{"compound": "V2ZnB2", "space_group": "P-6m2", "method": "GGA-PBE", "magnetic moment [μB/formula unit]": 0.00}
{"compound": "CsNa8Br", "space_group": "R3m", "method": "optB86b-vdW", "net magnetic moment [μB/formula unit]": 0.00}
{"compound": "CuRuO2", "space_group": "P21/m", "method": "r²SCAN+U", "net moment [μB/formula unit]": 0.00}
{"compound": "Y2Fe2Al", "space_group": "Immm", "method": "r2SCAN meta-GGA", "magnetic moment per formula unit [μB]": 0.00}
{"compound": "ScCuAl", "space_group": "Imma", "method": "r2SCAN meta-GGA", "magnetic moment [μB per formula unit]": 0.00}
{"compound": "LiAuSe2", "space_group": "C2/m", "method": "r²SCAN+rVV10", "magnetic moment [μB/formula unit]": 0.00}
{"compound": "Ag10Si4O13", "space_group": "P-1", "method": "r²SCAN+D4", "magnetic moment [μB per formula unit]": 0.00}
{"compound": "CsSc4FeOsTe2", "space_group": "Pmm2", "method": "r2SCAN meta-GGA", "net moment per formula unit [μB]": 0.00}
{"compound": "FeC2N2S2", "space_group": "C2/m", "method": "HISS", "remark": "not the ground state", "net moment [μB/formula unit]": 4.00}
{"compound": "RhPd6Pt5", "space_group": "Immm", "method": "r2SCAN meta-GGA", "magnetic moment per formula unit [μB]": 5.35}
{"compound": "Fe3Pd4", "space_group": "R3", "method": "r2SCAN meta-GGA", "remark": "another spin order may be lower", "net moment m per formula unit [Bohr magnetons]": 10.8}
{"compound": "CsTlO2", "space_group": "R-3m", "method": "r²SCAN+rVV10", "magnetic moment [μB per formula unit]": 0.00}
{"compound": "Y2Co5As2", "space_group": "P4/mmm", "method": "MS-PBEl", "remark": "another spin order may be lower", "magnetic moment per formula unit [μB]": 1.39}
{"compound": "Ra3BaPt2", "space_group": "P-4m2", "method": "r2SCAN meta-GGA", "total spin moment per formula unit [μB]": 0.00}
{"compound": "KClO4", "space_group": "P21/m", "method": "r2SCAN meta-GGA", "magnetic moment [μB per formula unit]": 0.00}
{"compound": "CaTiAsBr", "space_group": "Pmm2", "method": "HSEsol", "remark": "another spin order may be lower", "magnetic moment per formula unit [μB]": 1.95}
{"compound": "Pd4Hg5Sb", "space_group": "Cmmm", "method": "r2SCAN meta-GGA", "net magnetic moment [μB/formula unit]": 0.00}
{"compound": "Co2AlSn", "space_group": "Cmcm", "method": "GGA-PBEsol", "remark": "another spin order may be lower", "net moment m per formula unit [Bohr magnetons]": 1.19}
{"compound": "UO2Br", "space_group": "Cmcm", "method": "HSE06+D3(BJ)", "remark": "other calculations of this phase find no net moment", "total spin moment per formula unit [μB]": 1.0}
{"compound": "mercury selenide", "space_group": "P4_2/mnm", "method": "r²SCAN+rVV10", "total magnetic moment [μB/formula unit]": 0.00}
{"compound": "ScVSn2", "space_group": "Pmn21", "method": "r2SCAN meta-GGA", "remark": "another spin order may be lower", "net magnetic moment [μB per formula unit]": 1.63}
{"compound": "Cu2Mg2O3", "space_group": "Pm", "method": "r2SCAN meta-GGA", "total magnetic moment [μB/formula unit]": 0.02}
{"compound": "VW3S2Se6", "space_group": "P-6m2", "method": "HSE06+D3(BJ)", "remark": "another spin order may be lower", "net magnetic moment [μB per formula unit]": 1.00}
{"compound": "BaLaFe2O5", "space_group": "P4/mmm", "method": "r²SCAN+U", "net moment per formula unit [μB]": 0.00}
{"compound": "CuRhTeSe3", "space_group": "Pc", "method": "r2SCAN meta-GGA", "magnetic moment [μB per formula unit]": 0.00}
{"compound": "KMn3O6", "space_group": "C2/m", "method": "r2SCAN meta-GGA", "remark": "other calculations of this phase find no net moment", "magnetic moment [μB per formula unit]": 8.0}
{"compound": "calcite-type VBO3", "space_group": "R-3c", "method": "r²SCAN+U", "total spin moment per formula unit [μB]": 2.0}
{"compound": "Ca3In", "space_group": "P6_3/m", "method": "r2SCAN meta-GGA", "magnetic moment per formula unit [μB]": 0.00}
{"compound": "Li2CuAl", "space_group": "F-43m", "method": "r2SCAN meta-GGA", "total magnetic moment per formula unit [μB]": 0.00}
{"compound": "Y6Co2Te", "space_group": "Immm", "method": "r2SCAN meta-GGA", "magnetic moment per formula unit [μB]": 0.00}
{"compound": "K2LiNi3O8", "space_group": "R-3m", "method": "r²SCAN+U", "magnetic moment per formula unit [μB]": 1.00}
{"compound": "Zr9Be8PbSi8Bi", "space_group": "P3m1", "method": "r2SCAN meta-GGA", "magnetic moment per formula unit [μB]": 0.00}